DFT results

| Formula | Symmetry | System | Functional | Result |
|---|---|---|---|---|
| Hf3Fe8Sn | R3m | - | r²SCAN + spin-orbit coupling | spin magnetisation 1.07 T |
| rhombohedral IrLaRb₃O₆ | R-3c | - | PBEsol | shear modulus μ 25 GPa; modulus of elasticity in tension 63 GPa |
| tetragonal Ni₂RuY₃ | P4/mmm | - | PBEsol | lowest optical phonon frequency at Γ (imaginary shown as negative) 67.82 1/cm; phonon-limited in-plane resistivity ρ_ab at room temperature 14.33 micro-ohm cm; c-axis electron-phonon resistivity at room temperature 7.991 micro-ohm cm; electron-phonon interaction constant lambda 0.189; mean free path l_e of conduction electrons at room temperature 12.60 nm |
| tetragonal Zn₄Zr₃ | I4/mmm | - | r2SCAN | R(450 nm) 50 %; R(550 nm) 52 %; R(633 nm) 53 %; R(650 nm) 54 % |
| rhombohedral RhFeCa₃O₆ | R-3c | - | r²SCAN+U | B/G ratio 2.02; longitudinal sound velocity 6.87 km s⁻¹; v_t 3.75 km s⁻¹; v_m 4.19 km s⁻¹; Debye temperature 547 K; minimum lattice thermal conductivity κ_min 1.5 W m-1 K-1 |
| orthorhombic SnSTe | I2₁2₁2₁ | - | MACE-MPA-0 (machine-learned potential) | cell volume per atom 35 Å³ per atom |
| monoclinic ordered W₀.₄Mo₀.₆Se₂ | Cm | 2D sheet, thickness of 2 layers | rVV10 | cleavage energy E_cl 0.5 J/m² |
| monoclinic C₄H₄BrCuO₄PS | P2₁/c | - | r²SCAN+rVV10 | Cu-site V_zz -12.2 ×10²¹ V/m²; asymmetry parameter of the electric field gradient at Cu 0.49; Cu NQCC (absolute value) 65.0 MHz; highest-frequency Cu NQR line 33.8 MHz; P-site V_zz -0.81 ×10²¹ V/m²; asymmetry parameter of the electric field gradient at P 0.65 |
| orthorhombic InPtS | Pmn2₁ | - | r2SCAN | occupied S 3p band center relative to the Fermi level -4.61 eV |
| tetragonal Pd₄ZrHf₂Sb₄ | I-42m | T = 300 K | r2SCAN | lattice thermal conductivity κ_L in the a direction 7.4 W m-1 K-1; lattice thermal conductivity κ_l in the b direction 7.4 W m-1 K-1; c-axis lattice thermal conductivity 6.7 W m-1 K-1 |
| hexagonal Ta₃N | P6₃22 | - | r2SCAN | ΔH_f -0.7 eV per atom |
| hexagonal InS (indium monosulfide) | P6₃/mmc | - | r²SCAN+rVV10 | C11 83.0 GPa; C12 30.6 GPa; C13 13.2 GPa; C33 31.1 GPa; C44 11.0 GPa |